First-principles data

r2SCAN gives SnHfPt2 (space group Cmcm) a ΔE_hull of 119 meV atom⁻¹, a cohesive energy of the solid of 6.15 eV/atom, an electronic DOS g(EF) of 0.41 per eV per atom, a γ_bare of 3.84 mJ/(mol K²), a crystal density of 15.15 g/cm³ and an energy of formation including the spin-orbit interaction of -0.882 eV/atom.
r2SCAN predicts that PdRhLa3 (space group P21/c) has a ΔE_hull of 28 meV atom⁻¹, a cohesive energy of the solid of 4.95 eV/atom, an electronic DOS g(EF) of 0.84 per eV per atom, a γ_bare of 9.90 mJ/(mol K²) and a crystal density of 7.30 g/cm³.
r2SCAN+rVV10 predicts that amorphous C66B34 at 2.006 g/cm³ (remark: a learned potential made the glass) has a vibrational entropy (300 K) of 0.858 k_B per atom and a zero-point energy of 142 meV atom⁻¹.
r2SCAN+rVV10 predicts that Cs2HfS3 (space group Cmcm) has a vibrational entropy S_vib at T = 50 K of 52.8 J/(mol K), a vibrational entropy S_vib at T = 100 K of 112.8 J/(mol K), a vibrational entropy S_vib at T = 200 K of 195.0 J/(mol K), a vibrational entropy S_vib at T = 298 K of 249.6 J/(mol K), a vibrational entropy S_vib at T = 600 K of 350.4 J/(mol K) and a vibrational entropy S_vib at T = 1000 K of 426.0 J/(mol K).